DFT results

PET-OMAD-S (machine-learned potential) gives Zr5TaSi4 (P4/m) an incompressibility of 131 GPa.

DFT-r2SCAN predicts that BiCdS$_2$Cl (Pnma) has an elastic constant C$_{11}$ of 59.7 GPa, an elastic constant C$_{12}$ of 33.2 GPa, an elastic constant C$_{13}$ of 31.1 GPa, an elastic constant C$_{22}$ of 85.6 GPa, an elastic constant C$_{23}$ of 26.3 GPa and an elastic constant C$_{33}$ of 54.7 GPa.

r2SCAN+rVV10 predicts that Li2In2Se3S (C2) has a sulfur 3p band centre (filled states only, valence band top at zero) of -1.93 eV.

DFT-r2SCAN gives MgZrPd$_2$Bi$_2$ (I$\bar{4}$2d) (at 300 K) (remark: metallic, and in good metals electrons carry most of the heat; the lattice part leaves out scattering by electrons, so may be too high) a lattice thermal conductivity κ$_L$ in the a direction of 5.0 W m-1 K-1, a b-axis lattice thermal conductivity of 5.0 W m-1 K-1 and a κ$_L$,c of 4.7 W m-1 K-1.

DFT-r2SCAN gives AgIr$_4$S$_8$ (C2/m) an absorptive part ε$_2$ of the interband dielectric function averaged from 800 to 2500 nm of 4.9.

DFT-r2SCAN predicts that a-Al$_{0.54}$Zr$_{0.2}$Sr$_{0.16}$Y$_{0.1}$O$_{0.7}$N$_{0.55}$ (remark: a learned potential made the glass) has an ε$_s$ of 14.321.

DFT-r2SCAN gives In$_4$Ga$_2$P$_3$As$_3$ (P3m1) (remark: without LO-TO splitting) a highest optical phonon frequency at Γ of 364 cm⁻¹.

DFT-r2SCAN gives ZnHgSn2O6 (R3) a reciprocal of the direction-averaged inverse hole effective mass of 1.781 m₀.

r2SCAN with HSE06 band edges gives a vacant P site ($\mathrm{Va_{P}}$) in hexagonal GaP (in the growth that favours it most) (remark: further charges may be stable) a ΔE$_f$(q = +3) with the Fermi energy at the VBM of 1.93 eV, a ΔE$_f$(q = +2) with the Fermi energy at the VBM of 1.95 eV, a ΔE$_f$(q = +1) with the Fermi energy at the VBM of 1.87 eV, a ΔE$_f$(q = 0) with the Fermi energy at the VBM of 2.94 eV, a ΔE$_f$(q = -1) with the Fermi energy at the VBM of 3.94 eV and a ΔE$_f$(q = -2) with the Fermi energy at the VBM of 5.67 eV.

r2SCAN with spin–orbit coupling predicts that n-type carriers in La$_5$B$_4$N$_9$ (Pbcm) has a Seebeck coefficient α for a doping density of 1e+18/cm³ at 600 K of -673 uV/K, a Seebeck coefficient α for a doping density of 1e+19/cm³ at 600 K of -475 uV/K, a Seebeck coefficient α for a doping density of 1e+20/cm³ at 600 K of -278 uV/K and a Seebeck coefficient α for a doping density of 1e+21/cm³ at 600 K of -96 uV/K.

DFT-HSE06 gives LiBa3Ti5Ta3O21 (Cmc21) a computed smallest direct gap of 3.86 eV.

r2SCAN+rVV10 predicts that Sr$_2$Sn$_2$As$_2$P (C2/m) has a V/N of 28.9 Å3/atom.

DFT-HSE06 predicts that a Mo self-interstitial ($\mathrm{Mo_{i}}$) in WMoS$_4$ (Amm2) has a (1+/0) charge transition level above the VBM of 1.15 eV, a (1+/0) charge transition level below the CBM of 0.39 eV, a (0/1−) charge transition level above the VBM of 1.44 eV and a (0/1−) charge transition level below the CBM of 0.09 eV.

r2SCAN+rVV10 gives Rb$_5$LaO$_4$ (Pmmn) a V/N of 25.8 Å3/atom.

DFT-r2SCAN predicts that MnZn$_8$ (I4/mmm) has a Mn 3d electron count per atom (filled states) of 5.9, a band center ε_3d − E$_F$ of occupied Mn states of -2.97 eV, a Zn 3d electron count per atom (filled states) of 10 and a band center ε_3d − E$_F$ of occupied Zn states of -7.94 eV.

PET-MAD-S 1.6 (machine-learned potential) gives Ba4Mg2Sb3As (Cm) a formation enthalpy of -1.21 eV/atom.

DFT-r2SCAN predicts that Ni3Cu (Pmmn) has a V/N of 10.7 Å3/atom.

DFT-r2SCAN predicts that rutile-type ZrO2 (P42/mnm) has an electric field gradient (EFG) V$_{zz}$ at zirconium nuclei of 6.92 ×10²¹ V/m², a (V$_{xx}$ − V$_{yy}$)/V$_{zz}$ at the Zr site of 0.78, an abs(C$_Q$) for Zr of 29.5 MHz, a highest zero-field quadrupole resonance frequency of the Zr nuclei of 8.08 MHz, an electric field gradient (EFG) V$_{zz}$ at oxygen nuclei of -1.19 ×10²¹ V/m² and a (V$_{xx}$ − V$_{yy}$)/V$_{zz}$ at the O site of 0.51.

HSE06 with spin–orbit coupling gives holes in BaTeO$_4$ (P2$_1$/c) a Seebeck coefficient α for a doping density of 1e+18/cm³ at 600 K of 767 uV/K, a Seebeck coefficient α for a doping density of 1e+19/cm³ at 600 K of 569 uV/K, a Seebeck coefficient α for a doping density of 1e+20/cm³ at 600 K of 373 uV/K and a Seebeck coefficient α for a doping density of 1e+21/cm³ at 600 K of 194 uV/K.

BEEF-vdW gives B2 RhIn (-3% biaxial strain in the (001) plane) a minimum optical phonon frequency ω$_{min}$ at the Γ point (imaginary modes negative) of 158.5 cm⁻¹.

DFT-r2SCAN predicts that SrZn (Cmcm) has a logarithmic volume derivative of the magnetic moment of -2.59 and a B of 25.7 GPa.

DFT-r2SCAN gives KTaO(P2O7) (P21/c) a static dielectric constant of 7.8.

DFT-r2SCAN predicts that L12 TiPd3 (Pm-3m) (at 300 K) (remark: metallic, and in good metals electrons carry most of the heat; the lattice part leaves out scattering by electrons, so may be too high) has an electronic heat conductivity λ$_e$ at 300 K by the Wiedemann–Franz–Lorenz law of 57 W m-1 K-1, a lattice thermal conductivity of 7.7 W m-1 K-1, a lattice thermal conductivity without isotope scattering of 8.0 W m-1 K-1, a lattice thermal conductivity of a polycrystal with 100 nm grains of 6.3 W m-1 K-1, a lattice thermal diffusivity (D$_{lat}$) of 2.9 mm²/s, a C$_V$ of 2.67 MJ/(m³ K) and a heat-capacity-weighted relative anharmonic linewidth (% of phonon frequency) of 1.3.

r2SCAN+rVV10 gives ML MoSi$_2$N$_4$/Ti(10$\bar{1}$1) an unrelaxed interfacial cleavage energy of 0.936 J/m², a vertical distance between the monolayer and the surface of 2.208 angstrom, a contact work function of 4.157 eV and a vacuum level shift on adding the 2D layer of -0.735 eV.

DFT-HSE06 predicts that CuInSTe (I2$_1$2$_1$2$_1$) has a computed direct gap E$_g$,dir of 0.795 eV.

r2SCAN+U gives CoGeTeO$_6$ (Cm) a V/N of 10.4 Å3/atom.

r2SCAN+U predicts that FeAu2InO6 (C2/c) has a mean Bader atomic volume of iron of 8.1 Å³, a mean Bader atomic volume of gold of 16.2 Å³, a mean Bader atomic volume of indium of 12.1 Å³ and a mean Bader atomic volume of oxygen of 11.4 Å³.

DFT-r2SCAN gives Al on Mg's site next to Al on Mg's site in MgO (Fm-3m) (remark: at or just beyond a band edge in HSE06) a (2+/0) charge transition level above the VBM of 6.09 eV.

DFT-r2SCAN gives Ti$_5$AuIn$_4$ (P4/mmm) a Fermi-level DOS including spin-orbit effects of 0.58 per eV per atom.

r2SCAN with HSE06 band edges gives In on the Bi site ($\mathrm{In_{Bi}}$) in Bi$_3$InMo$_2$O$_{12}$ (C2/c) (site 4e at 0 0.16 0.25, in the growth that favours it most) a ΔE$_f$(q = -1) with the Fermi energy at the VBM of 4.27 eV and a ΔE$_f$(q = -2) with the Fermi energy at the VBM of 7.59 eV.

HSE06 with spin–orbit coupling gives β-ZrNI an electrical conductivity per relaxation time σ/τ of the undoped material at 600 K of 0.00025 ×10¹⁸ per Ω m s and an electrical conductivity per relaxation time σ/τ of the undoped material at 900 K of 0.013 ×10¹⁸ per Ω m s.

DFT-r2SCAN gives Ti$_4$NiZn$_5$ (P4/mmm) an electric field gradient (EFG) V$_{zz}$ at nickel nuclei of 1.81 ×10²¹ V/m², a (V$_{xx}$ − V$_{yy}$)/V$_{zz}$ at the Ni site of 0.00, an abs(C$_Q$) for Ni of 7.07 MHz and a highest zero-field quadrupole resonance frequency of the Ni nuclei of 3.54 MHz.